Cu$_\text{Zn}$ in zinc oxide (F$\bar{4}$3m) was studied in r2SCAN with HSE06 band edges, where its number of unpaired electrons (q = +1) equals 2 and its number of unpaired electrons (q = 0) equals 1.

N$_\text{O}$ in ordered Ba$_{0.25}$Sr$_{0.75}$O (Cmmm) (atomic position 4i: 0, 0.26, 0) was studied in r2SCAN with HSE06 band edges, where its number of unpaired electrons (q = +1) equals 2, its number of unpaired electrons (q = 0) equals 1 and its number of unpaired electrons (q = -1) equals 0.00.

F$_\text{O}$ in CsNbB$_2$O$_6$ (Pmn2$_1$) (position 2a, x/a = 0, y/b = 0.94, z/c = 0.39) was studied in r2SCAN with HSE06 band edges (remark: further charges may be stable; Its formation energy is below zero at every Fermi level, so either the crystal takes up this defect in bulk, or a competing phase that would limit it isn't listed), where its number of unpaired electrons (q = +1) equals 0.00 and its number of unpaired electrons (q = 0) equals 1.

Within r2SCAN+rVV10 with HSE06 band edges, O on N's site in C9H5N3 (P21/c) (site 4e at 0.27 0.08 0.11) (remark: further charges may be stable) is found to have a number of unpaired electrons (q = +1) of 0.00 and a number of unpaired electrons (q = 0) of 1.

O$_\text{i}$ in paralstonite barium calcium carbonate was studied in r2SCAN with HSE06 band edges, where its number of unpaired electrons (q = +1) equals 1, its number of unpaired electrons (q = 0) equals 0.00, its number of unpaired electrons (q = -1) equals 1 and its number of unpaired electrons (q = -2) equals 0.00.

F$_\text{O}$ in Al$_4$TiO$_8$ (C2/m) (atomic position 4i: 0.17, 0, 0.23) was studied in r2SCAN with HSE06 band edges (remark: further charges may be stable; Its formation energy is below zero at every Fermi level, so either the crystal takes up this defect in bulk, or a competing phase that would limit it isn't listed), where its number of unpaired electrons (q = +1) equals 0.00 and its number of unpaired electrons (q = 0) equals 1.

Within r2SCAN+rVV10 with HSE06 band edges, Sn$_\text{Sb}$ in KSb (P2$_1$/c) (4e Wyckoff site, (x, y, z) = (0.32, 0.17, 0.62)) is found to have a number of unpaired electrons (q = +1) of 0.00, a number of unpaired electrons (q = 0) of 1 and a number of unpaired electrons (q = -1) of 0.00.

Ge vacancy in CaGe4O9 (C2) (site 4c at 0.22 0.29 0.32) was studied in r2SCAN with HSE06 band edges (remark: further charges may be stable), where its number of unpaired electrons (q = -3) equals 1 and its number of unpaired electrons (q = -4) equals 0.00.

Within r2SCAN with HSE06 band edges, Cl$_\text{O}$ in PbUO$_2$(SeO$_3$)$_2$ (Pmc2$_1$) (crystallographic site 4c, frac. coords. [0.35, 0.35, 0.61]) is found to have a number of unpaired electrons (q = +1) of 0.00 and a number of unpaired electrons (q = 0) of 1.

Interstitial Sb in GaAlSb2 (I-42d) was studied in r2SCAN+rVV10 with HSE06 band edges, where its number of unpaired electrons (q = +1) equals 0.00, its number of unpaired electrons (q = 0) equals 1 and its number of unpaired electrons (q = -1) equals 0.00.

Sc$_\text{i}$ in yttrium scandate (P6$_3$cm) was studied in r2SCAN with HSE06 band edges, where its number of unpaired electrons (q = +3) equals 0.00 and its number of unpaired electrons (q = +2) equals 1.

Within r2SCAN with HSE06 band edges, H$_\text{i}$ in FePS (P2$_1$/c) is found to have a number of unpaired electrons (q = +1) of 0.00 and a number of unpaired electrons (q = 0) of 1.

Within r2SCAN with HSE06 band edges, Cl on O's site in CaGeO3 (I41/a) (site 16f at 0.07 0.33 0.03) is found to have a number of unpaired electrons (q = +1) of 0.00, a number of unpaired electrons (q = 0) of 1 and a number of unpaired electrons (q = -1) of 0.00.

Within r2SCAN with HSE06 band edges, F$_\text{Te}$ in ordered BeTe$_{0.6}$Se$_{0.4}$ (I$\bar{4}$m2) (4f site at (0, 0.5, 0.64)) is found to have a number of unpaired electrons (q = +1) of 0.00, a number of unpaired electrons (q = 0) of 1 and a number of unpaired electrons (q = -1) of 0.00.

Within r2SCAN with HSE06 band edges, V$_\text{Ta}$ in tantalum oxyphosphate (Pnma) (remark: further charges may be stable; By its imaginary polar vibration the perfect crystal would distort at 0 K, and these numbers are for the undistorted form) is found to have a number of unpaired electrons (q = +3) of 0.00, a number of unpaired electrons (q = +2) of 1, a number of unpaired electrons (q = 0) of 3, a number of unpaired electrons (q = -1) of 2, a number of unpaired electrons (q = -3) of 0.00 and a number of unpaired electrons (q = -5) of 0.00.

Vanadium replacing gallium in ordered GaSb$_{0.25}$As$_{0.75}$ (P$\bar{4}$3m) was studied in r2SCAN+rVV10 with HSE06 band edges, where its number of unpaired electrons (q = 0) equals 2.